formula, symmetry, system, measured, theory, result
cobalt(II) oxide, "P4_2/mmc, tetragonal", transition: Néel, CoO (Fm-3m): Néel temperature 290 K (approximate), "HSE06 fit to orders, Monte Carlo", Néel temperature by the fit to orders in HSE06 172 K
Ga2Mg4Ca, "Cmmm, orthorhombic", -, -, DFT (r2SCAN), absorption of a small sphere in water (400 to 700 nm) 14 μm²/μm³; absorption of a small sphere in water (700 to 1350 nm) 4.8 μm²/μm³
Pd4YMg3, "P4/mmm, tetragonal", -, -, hybrid DFT (HSE06), density of states within about 0.4 eV of the Fermi level 0.305 states/eV per atom
CdMgTe2, "Pm, monoclinic", -, -, DFT (PBEsol), energy of formation -0.55 eV/atom
CaEu2MoO6, P21/c, -, -, DFT (r2SCAN), states at the Fermi level 0.40 per eV per atom
BiCa2, "I4/mmm, tetragonal", T/K = 300, -, r²SCAN+rVV10, lattice thermal conductivity within one 100 nm grain (a) 2.2 W/(m K); lattice thermal conductivity within one 100 nm grain (b) 2.2 W/(m K); lattice thermal conductivity within one 100 nm grain (c) 1.3 W/(m K)
Nb2IrCo3, R-3m, -, -, DFT (r2SCAN), volume 13.3 Å³/atom
Cd6Cs2Te7, "P4_2nm, tetragonal", -, -, r²SCAN+rVV10, bulk modulus 23 GPa
trigonal Ti5Na4O12, -, -, -, DFT (r2SCAN), density 3.73 g/cm³; energy above competing phases -14 meV/atom; cohesive energy 5.93 eV/atom
Cu4Y3As4O2, "I4/mmm, tetragonal", -, -, DFT (r2SCAN), states at the Fermi level 0.23 per eV per atom
Sn3TeSe2, "Immm, orthorhombic", -, -, r²SCAN+rVV10, "electrons per atom (filled shells, Sn 5s) 1.9; band centre from the Fermi level (filled shells, Sn 5s) -6.51 eV; electrons per atom (filled shells, Sn 5p) 1.8; electrons per atom (filled shells, Te 5s) 1.8; band centre from the Fermi level (filled shells, Te 5s) -11.87 eV; electrons per atom (filled shells, Te 5p) 4.3"
ZnPtTi6, "Pm-3, cubic", -, -, DFT (r2SCAN), states at Fermi level with spin-orbit coupling 1.03 per eV per atom; cohesive energy with spin-orbit coupling 4.72 eV/atom
CuNi6Pt, "P4/mmm, tetragonal", -, -, HISS, density of states within about 0.4 eV of the Fermi level 0.300 states/eV per atom; spin polarisation near the Fermi level -37.75 %; largest spin moment on one atom 1.210 μB
Sn4Pt3, "R-3m, rhombohedral", -, -, DFT (r2SCAN), shear modulus 39.2 GPa; Young's modulus 106 GPa; Poisson ratio 0.36; density 11.8 g/cm³; hydrostatic bulk modulus 125 GPa; universal anisotropy index 0.53
Sc2LiO3, "P-3m1, trigonal", spin-orbit: if heavy, -, r²SCAN with the coupling to phonons, "Sommerfeld coefficient γ in r2SCAN, with any correction for spin-orbit coupling 7.82 mJ/(mol K²)"
PaCdBr6, "C2/m, monoclinic", -, -, r²SCAN+rVV10, energy of formation -1.41 eV/atom